Mg2Cu5Zn5 (space group Pmmm) by r2SCAN -> states at the Fermi level per eV per atom of its element (Cu 3d) 0.086, states at the Fermi level per eV per atom of its element (Zn 3d) 0.007
SrMg2V2O8 (space group I41cd), (110) surface, ending in half a plane of O over O (out of MgV2O4), MgV2O3 (out of MgV2O4), half a plane of O and O, from the bulk band edges by r2SCAN -> surface electron affinity 5.05 eV
Cd0.8125Hg0.1875Se/Cd0.1875Zn0.8125Te, (001) orientation, at the in-plane lattice constant of GaSb by HSE06 + SOC -> electron barrier from the first layer into the second 1.432 eV, hole barrier from the first layer into the second -0.675 eV, theoretical first layer's gap 1.035 eV, theoretical second layer's gap 1.793 eV
SrCuAs2 (space group P4/nmm) by r2SCAN -> unscreened plasma energy of free electrons 4.84 eV, least unscreened plasma energy over polarisations 0.98 eV, lowest plasmon 14.70 eV, plasmonic quality −ε1/ε2 at 633 nm 1.6, sunlight absorbed by an opaque piece 41 %